Simulation summary

| Compound | Space group | Method | Result |
|---|---|---|---|
| rhombohedral magnesium cadmium indium sulfide (MgCdIn4S8) | R3m | DFT-r2SCAN | volume of the unit cell (hexagonal axes) 956.3 Å³; number of formula units Z 3 |
| hexagonal molybdenum cobalt silicide (MoCoSi) | P-62m | PET-MAD-S 1.6 (machine-learned potential) | volume of the unit cell 111.5 Å³; number of atoms in the cell 9; volume per atom 12.39 Å³ |
| rhombohedral ordered PbGeSe0.5Te1.5 | R-3m | r²SCAN+rVV10 | volume of the unit cell (hexagonal axes, 24 atoms) 690.7 Å³; volume per atom 28.78 Å³ |
| PtCuAl3 | Imm2 | DFT-r2SCAN | volume of the unit cell 142.6 Å³; number of atoms in the cell 10; volume per atom 14.26 Å³ |
| C1b PtMnSb | - | DFT-r2SCAN | volume of the unit cell (Z = 4) 239.8 Å³ |
| Ta2Re4W | C2/m | DFT-r2SCAN | volume of the unit cell 220.3 Å³; number of atoms in the cell 14 |
| tetragonal intermetallic VPd2Zn | P4/mmm | BLYP | volume of the unit cell (Z = 1) 60.35 Å³ |
| orthorhombic intermetallic NiPd | Pmma | DFT-r2SCAN | volume of the unit cell (12 atoms) 156.2 Å³ |
| tetragonal intermetallic Mn7Rh3 | I41md | DFT-r2SCAN | volume of the unit cell 559.2 Å³; number of formula units Z 4 |
| monoclinic NbW2CN2 | Pm | MACE-MPA-0 (machine-learned potential) | volume of the unit cell 66.99 Å³; number of atoms in the cell 6 |
| hexagonal intermetallic K2Cu | P6/mmm | WC | volume of the unit cell 101.9 Å³; number of formula units Z 1 |
| monoclinic La4SiSeS2 | P2/m | DFT-PBEsol | volume of the unit cell (8 atoms) 211.4 Å³ |